First-principles data

tetragonal SiS2 (I-42d)
functional: DFT (PBE)
conventional cell volume: 277.7 Å³
number of atoms in the cell: 12
volume per atom: 23.14 Å³

WNiAl (Cmmm)
functional: DFT (PBEsol)
conventional cell volume: 160.8 Å³
number of atoms in the cell: 12

ordered ZrSe1.5Te0.5 (P-6m2)
functional: r2SCAN+rVV10
conventional cell volume (12 atoms): 323.1 Å³

LuTaS4 (C2/c)
functional: r2SCAN meta-GGA
conventional cell volume (24 atoms): 504.2 Å³

Ba3ZrPb2O9 (P-3m1)
functional: DFT (PBEsol)
conventional cell volume: 228.8 Å³
number of atoms in the cell: 15
volume per atom: 15.25 Å³

Mg2Cu3Al2 (R-3m)
functional: r2SCAN meta-GGA
conventional cell volume (hexagonal axes, 21 atoms): 325.9 Å³

CoNiSi4 (I41/amd)
functional: SevenNet-l3i5 (machine-learned potential)
conventional cell volume (Z = 4): 311.0 Å³

TiV2O4 (Cmmm)
functional: r2SCAN+U
conventional cell volume: 154.8 Å³
number of atoms in the cell: 14

GaAl2P2Sb (I-4m2)
functional: DFT (PBEsol)
conventional cell volume: 275.3 Å³
number of formula units Z: 2

Li2PdCl4 (C2/m)
functional: HSEsol
conventional cell volume: 277.8 Å³
number of formula units Z: 2

Ni2Cd3Ge (Fd-3m)
functional: r2SCAN+rVV10
conventional cell volume: 1483 Å³
number of atoms in the cell: 96
volume per atom: 15.45 Å³

Os4Rh5 (I4/mmm)
functional: HSE06 hybrid DFT
conventional cell volume (Z = 2): 245.6 Å³

Ni4GeSi3 (P21)
functional: DFT (PBE)
conventional cell volume: 203.0 Å³
number of formula units Z: 2

PaSnS4 (C2/m)
functional: r2SCAN+rVV10
conventional cell volume (12 atoms): 311.4 Å³

Zn5(ClO4)(NO3)9 (P1)
functional: r2SCAN+rVV10
conventional cell volume (46 atoms): 564.4 Å³

MnZnGe (I4/mmm)
functional: r2SCAN meta-GGA
conventional cell volume: 176.7 Å³
number of formula units Z: 4
volume per atom: 14.73 Å³